Calculated properties

According to hybrid DFT (HSE06), Zn2TeO5 [No. 63] has a unit-cell volume of 395.5 Å³ and a number of formula units Z of 4.
According to DFT (r2SCAN), La6RhSn2 [No. 189] has a unit cell volume (Z = 1) of 286.4 Å³.
At the CHGNet 0.3.0 (machine-learned potential) level, SnSi6 [No. 160] shows a cell volume V (hexagonal axes) of 943.6 Å³, a number of atoms in the cell of 42 and a volume per atom of 22.47 Å³.
According to HSEsol, BaZnS2 [Cmc21] has a cell volume V (16 atoms) of 385.4 Å³ and a volume per atom of 24.09 Å³.
At the DFT (r2SCAN) level, Mo5Ir [Cmmm] shows a cell volume of 185.8 Å³, a number of atoms in the cell of 12 and a volume per atom of 15.48 Å³.
At the optB88-vdW+U level, SrFeCoP2 [No. 119] shows a unit-cell volume of 165.3 Å³ and a number of formula units Z of 2.
According to r2SCAN+U+rVV10, CsTlCuCl4 [P21/m] has a cell volume V (14 atoms) of 407.1 Å³.
According to DFT-PBEsol, SrAl4 [No. 139] has a cell volume (10 atoms) of 217.6 Å³.
At the DFT (r2SCAN) level, zinc-blende NbN [F-43m] shows a volume of the conventional unit cell of 107.2 Å³ and a number of atoms in the cell of 8.
According to DFT-PBEsol, YHo3N4 [No. 221] has a cell volume V (8 atoms) of 111.9 Å³ and a volume per atom of 13.99 Å³.
At the r2SCAN+rVV10 level, KNi3Be2Sb2 [No. 166] shows a unit-cell volume (hexagonal axes) of 403.4 Å³, a number of atoms in the cell of 24 and a volume per atom of 16.81 Å³.
At the DFT-PBEsol level, L12 LaSn3 shows a cell volume V (Z = 1) of 106.0 Å³.
According to DFT-PBEsol, HGaO2 [No. 58] has a cell volume (Z = 2) of 61.71 Å³ and a volume per atom of 7.714 Å³.
According to PET-MAD-S 1.6 (machine-learned potential), SnGe2Te3 [P3m1] has a volume of the conventional unit cell (Z = 1) of 178.1 Å³ and a volume per atom of 29.68 Å³.
According to SevenNet-0 (machine-learned potential), La2ZnHg5Si2 [No. 38] has a unit cell volume of 478.7 Å³, a number of atoms in the cell of 20 and a volume per atom of 23.93 Å³.
According to DFT-PBEsol, Ca7Bi3O2 [No. 139] has a unit cell volume of 589.3 Å³ and a number of formula units Z of 2.
According to SevenNet-l3i5 (machine-learned potential), FeCo4 [No. 166] has a volume of the unit cell (hexagonal axes) of 161.2 Å³ and a number of formula units Z of 3.
At the OFR2 level, NaSe [No. 194] shows a conventional cell volume (8 atoms) of 195.2 Å³.
At the DFT (r2SCAN) level, La2Ni2Ir [No. 64] shows a volume of the unit cell of 395.4 Å³ and a number of formula units Z of 4.
According to r2SCAN+rVV10, CsRu3RhAs4 [No. 28] has a conventional cell volume (Z = 2) of 478.1 Å³ and a volume per atom of 26.56 Å³.
According to HSE06+D3, C4H6S2 [P21/c] has a volume of the conventional unit cell of 580.1 Å³ and a number of formula units Z of 4.
According to DFT (LDA), BiSbAlS4I [No. 8] has a unit-cell volume (16 atoms) of 385.3 Å³.
According to SevenNet-0 (machine-learned potential), Co2AgCu2 [No. 166] has a unit-cell volume (hexagonal axes) of 193.5 Å³ and a number of atoms in the cell of 15.
According to DFT-PBEsol, HfH [No. 166] has a cell volume V (hexagonal axes) of 147.7 Å³, a number of atoms in the cell of 12 and a volume per atom of 12.31 Å³.